DFT (r2SCAN) predicts that MgLaAu2Zn2 (space group C2/m, monoclinic) has a conventional cell volume (Z = 2) of 245.5 Å³.
SevenNet-l3i5 (machine-learned potential) gives Fe5MnSi2 (space group P-4m2, tetragonal) a conventional cell volume (8 atoms) of 87.33 Å³.
vdW-DF-cx predicts that 1T-CrTe2 has a conventional cell volume (Z = 1) of 74.04 Å³.
PET-MAD-S 1.6 (machine-learned potential) gives Mg4Au3Sb (space group I4/mmm, tetragonal) (remark: doubtful: it relaxed to a cell whose proportions differ from the given one's by over 8%) a conventional cell volume (16 atoms) of 304.3 Å³ and a volume per atom of 19.02 Å³.
hybrid DFT (HSE06) gives Zn2B2O5 (space group C2, monoclinic) a conventional cell volume (Z = 2) of 192.4 Å³ and a volume per atom of 10.69 Å³.
DFT (PBE) predicts that HfRuPdSi2 (space group I-4m2) has a conventional cell volume (Z = 2) of 156.1 Å³.
rigid-ion Morse (force field) gives SnGeO4 (space group I41md, tetragonal) a conventional cell volume of 256.5 Å³ and a number of formula units Z of 4.
DFT (r2SCAN) predicts that KSr3Nb4O12 (space group Im-3m) has a conventional cell volume of 522.4 Å³ and a number of formula units Z of 2.
DFT (PBEsol) predicts that AsNbO4 (space group Cmmm, orthorhombic) has a conventional cell volume of 142.4 Å³ and a number of formula units Z of 2.
DFT (r2SCAN) gives alpha-MnS (space group Fm-3m) a conventional cell volume of 138.0 Å³ and a number of formula units Z of 4.
DFT (r2SCAN) gives Ti2Cr2AlC3 (space group P63/mmc) a conventional cell volume of 176.0 Å³, a number of formula units Z of 2 and a volume per atom of 11.00 Å³.
GFN1-xTB (tight binding) gives ordered Ga0.2Al0.8As (space group I-4, tetragonal) a conventional cell volume (20 atoms) of 442.8 Å³ and a volume per atom of 22.14 Å³.
PBE+D3(BJ) predicts that InS (space group P-6m2, hexagonal) has a conventional cell volume (Z = 4) of 209.4 Å³.
r2SCAN+D3(BJ) gives Sn2ZrS4Se2 (space group C2/m, monoclinic) a conventional cell volume (18 atoms) of 437.9 Å³.
DFT (r2SCAN) predicts that CoIn4 (space group Im-3m, cubic) has a conventional cell volume (Z = 2) of 229.5 Å³.
optB86b-vdW gives MgGa2SnAs4 (space group I-42m, tetragonal) a conventional cell volume (16 atoms) of 409.1 Å³ and a volume per atom of 25.57 Å³.